First-principles data

When BiOF (Cc) is calculated with DFT-HSE06, the unit-cell volume (24 atoms) is 526.1 Å³. We ran DFT-r2SCAN on monoclinic ordered Ta₂.₅Nb₀.₅C₂ (C2/m, no. 12) and found that its unit-cell volume is 257.4 Å³ and its number of atoms in the cell is 20. When orthorhombic TiNbC₂ (Pmmn, no. 59) is calculated with SG4, the unit-cell volume is 83.56 Å³ and the number of atoms in the cell is 8. We ran r2SCAN+D3 on tetragonal Cs₅P₅Se₁₂ (P4̄, no. 81) and found that its unit-cell volume (Z = 2) is 1461 Å³. We ran DFT-r2SCAN on InBAs2 (R3m) and found that its unit-cell volume (hexagonal axes, Z = 3) is 249.4 Å³. When h-ScN (P63/mmc) is calculated with LAK, the unit-cell volume (4 atoms) is 55.23 Å³. We ran optB86b-vdW on P (Pm-3m) and found that its unit-cell volume is 14.67 Å³ and its number of atoms in the cell is 1. When Ba3PdO4 (I4/mmm) is calculated with DFT-r2SCAN, the unit-cell volume (Z = 2) is 290.2 Å³.